[DFT-r2SCAN] Li3TlF6 (R3, No. 146): D_calc = 5.21 g/cm3, E_compound − E_competing phases = 39 meV per atom, cohesive energy of the solid = 3.90 eV/atom
[DFT-PBE] NdMo2SiC (Cmcm, No. 63): D_calc = 7.38 g/cm3, E_compound − E_competing phases = 10 meV per atom, electronic density of states at the Fermi level N(E_F) = 0.50 per eV per atom